Formula	Space group	Method	Remark	Bulk/shear modulus ratio	Longitudinal elastic wave velocity (v<sub>l</sub>) [km/s]	Transverse acoustic velocity [km/s]	Average acoustic velocity [km/s]	Debye temperature [K]	Minimum lattice thermal conductivity [W m-1 K-1]
K<sub>2</sub>Ca<sub>4</sub>Si<sub>8</sub>O<sub>21</sub>	P-1, triclinic	r2SCAN meta-GGA	-	1.75	6.79	3.87	4.30	534	1.4
CuGePSe	R3m, rhombohedral	r2SCAN meta-GGA	metallic, and in good metals electrons carry most of the heat	2.22	4.98	2.64	2.95	322	0.77
Nb<sub>2</sub>Ni<sub>3</sub>Se<sub>8</sub>	Pbam, orthorhombic	r2SCAN meta-GGA	-	1.28	3.31	2.05	2.26	242	0.53
Ni<sub>2</sub>B	Fm-3m, cubic	r2SCAN meta-GGA	metallic, and in good metals electrons carry most of the heat	3.01	6.86	3.29	3.70	524	1.7
L21 Ru<sub>2</sub>NbAl	-	r2SCAN meta-GGA	-	1.84	6.83	3.84	4.27	520	1.4
Ca<sub>2</sub>LaS<sub>3</sub>	Immm, orthorhombic	r2SCAN meta-GGA	metallic, and in good metals electrons carry most of the heat	1.59	5.86	3.43	3.80	392	0.85
SrNi<sub>2</sub>Si<sub>2</sub>N	I4/mmm, tetragonal	r2SCAN meta-GGA	metallic, and in good metals electrons carry most of the heat	2.18	6.41	3.42	3.82	467	1.2
Sr<sub>2</sub>CoO<sub>4</sub>	Cmce, orthorhombic	r2SCAN+U	-	1.69	6.23	3.58	3.98	502	1.3
SrMgCuGe<sub>2</sub>	I-4m2, tetragonal	r2SCAN meta-GGA	metallic, and in good metals electrons carry most of the heat	1.39	4.89	2.97	3.28	356	0.80
LaYCo	Cm, monoclinic	r2SCAN meta-GGA	metallic, and in good metals electrons carry most of the heat	2.00	3.27	1.79	2.00	199	0.43
Fe3Ni2Pt4	C2/m	r2SCAN meta-GGA	metallic, and in good metals electrons carry most of the heat	2.67	4.72	2.36	2.64	331	0.93
Rb<sub>2</sub>(C<sub>6</sub>HO<sub>4</sub>Cl<sub>2</sub>)<sub>2</sub>(C<sub>6</sub>H<sub>2</sub>O<sub>4</sub>Cl<sub>2</sub>)·6H<sub>2</sub>O	P-1, triclinic	r2SCAN+rVV10	-	2.01	4.09	2.23	2.49	331	0.95
AgMg2F5	Cmcm	r2SCAN meta-GGA	-	2.53	5.26	2.68	3.00	386	1.1
C<sub>3</sub>H<sub>5</sub>N<sub>5</sub>O<sub>3</sub>Zn	Cc, monoclinic	r2SCAN+rVV10	-	2.67	4.87	2.43	2.73	385	1.2
NbPt<sub>9</sub>In<sub>2</sub>	P4/mmm, tetragonal	r2SCAN meta-GGA	metallic, and in good metals electrons carry most of the heat	2.84	4.35	2.13	2.39	282	0.75
Li<sub>2</sub>Mn<sub>3</sub>GaO<sub>8</sub>	C2/m, monoclinic	r2SCAN+U	-	1.84	7.26	4.08	4.54	628	1.9